Computed values

WC predicts that tetragonal Ga2Te5 (space group I4/m) (+2.4% biaxial strain in the (001) plane) has a strain energy of 6.007 meV/atom and a direction-averaged in-plane stress σ_ip (positive for tension) of 1.035 GPa. PET-MAD-S 1.6 (machine-learned potential) gives tetragonal TaNi (space group P4/nmm) (+0.75% biaxial strain in the (001) plane) a strain energy of 1.865 meV/atom and a direction-averaged in-plane stress σ_ip (positive for tension) of 2.805 GPa. SevenNet-l3i5 (machine-learned potential) predicts that cubic Cu3SbS4 (space group P-43m) (-2% biaxial strain in the (110) plane) has a strain energy of 2.638 meV/atom and a direction-averaged in-plane stress σ_ip (positive for tension) of -1.017 GPa. PET-OMAD-S+D3(BJ) (machine-learned potential) predicts that orthorhombic Cu2HgGeSe2Te2 (space group Amm2) (+2.4% uniaxial strain along [100]) has a strain energy of 2.255 meV/atom and a uniaxial normal stress (compression negative) of 1.245 GPa.